Computed values

* AlGaAs (93.75% Al)/InGaAs (18.75% In) heterojunction, (001) orientation, at the in-plane lattice constant of GaAs: HSE06 with spin–orbit coupling conduction band lineup (second layer measured from the first layer) -0.313 eV, valence band lineup (first layer measured from the second layer) -0.621 eV, calculated band gap E_g of the first layer 1.968 eV, calculated band gap E_g of the second layer 1.035 eV
* W₄Ta₃La₇O₃₀ (space group P-1): r2SCAN meta-GGA average volume of lanthanum atoms by Bader partitioning 17.5 Å³, average volume of tantalum atoms by Bader partitioning 9.3 Å³, average volume of tungsten atoms by Bader partitioning 9.0 Å³, average volume of oxygen atoms by Bader partitioning 13.2 Å³
* AlZn₂Ag₉ (space group P4/mmm): r2SCAN meta-GGA density of states within about 0.4 eV of the Fermi energy 0.275 states/eV per atom
* thallic phosphate (space group Cmcm), n-type conduction: HSE06 with spin–orbit coupling peak relaxation-time-normalized power factor at 300 K 2.4 ×10¹⁰ W/(m K² s), peak relaxation-time-normalized power factor at 600 K 6.7 ×10¹⁰ W/(m K² s), peak relaxation-time-normalized power factor at 900 K 12 ×10¹⁰ W/(m K² s)
* Y₂SrSe₃ (space group P-3m1): r2SCAN+rVV10 formation enthalpy -2.15 eV atom⁻¹
* Bi₂Mg₂Ca (space group P-3m1), Pm(Ca), under the most favorable growth conditions for the defect: r2SCAN+rVV10 with HSE06 band edges (remark: further charges may be stable) defect formation energy at the valence band maximum (q = +1) -0.44 eV, defect formation energy at the valence band maximum (q = 0) 0.49 eV
* Zn₂Ca₂SiAs (space group P-6m2): r2SCAN meta-GGA lowest Γ-point phonon frequency excluding acoustic modes (imaginary reported as negative) -58.00 1/cm
* TaPd (space group P4/nmm), -2% uniaxial strain along [100]: PET-OMat-S (machine-learned potential) cell volume per atom 16.7 A^3/atom
* ZrIrPd2 (space group P4/mmm): r2SCAN meta-GGA second-order elastic constant C11 322 GPa, second-order elastic constant C12 182 GPa, second-order elastic constant C13 155 GPa, second-order elastic constant C33 319 GPa, second-order elastic constant C44 119 GPa, second-order elastic constant C66 125 GPa
* GaAl2P3 (space group Cc): r2SCAN+rVV10 cell volume per atom 20.4 A^3/atom
* RuBi₂AgO₆ (space group R3): r2SCAN meta-GGA electric field gradient (EFG) V_zz at silver nuclei 12.9 ×10²¹ V/m², electric field gradient asymmetry η at the silver nucleus 0.20, electric field gradient (EFG) V_zz at ruthenium nuclei 1.95 ×10²¹ V/m², electric field gradient asymmetry η at the ruthenium nucleus 0.15, absolute value of eQV_zz/h at the ruthenium nucleus 21.7 MHz, position of the highest-frequency peak in the ruthenium NQR spectrum 6.49 MHz
* AlCo₆Fe₅ (space group Immm): r2SCAN+DMFT at 600 K with a fixed double counting magnetic-ion contribution to the states at the poorer edge of the DMFT gap (0 if there is no gap or a wide band sets it) 0.00 %, site-averaged persistent magnetic moment μ_Fe in DMFT 2.41 μB
* infinite-layer CuSrO₂ (space group P4/mmm), under biaxial strain of -3.6% in the (100) plane: vdW-DF calculated band gap 0.00 eV [measured: unstrained CuSrO2 (phase not stated): optical gap = 1.8 eV (charge-transfer gap)]
* AlInAg₂Te₄ (space group I-4), F(Te): HSE06 hybrid DFT (remark: further charges may be stable) transition level (+1/-1) above E_v 0.81 eV, transition level (+1/-1) below E_c 0.71 eV
* In₂Au₂Sb (space group P-3m1): WC (remark: doubtful) density of states within about 0.2 eV of the Fermi energy 0.385 states/eV per atom
* trigonal SiO₂(01-11)/CuInSe₂(110) interface, coincidence cell 2: r2SCAN+rVV10 shortest film–substrate distance 1.88 Å